orthorhombic Sn2SiGeO8 in Cmmm; GGA-PBEsol; cell volume V (24 atoms): 248.7 Å³
Bi2O2Se in I4/mmm; GGA-PBE; unit-cell volume (10 atoms): 191.2 Å³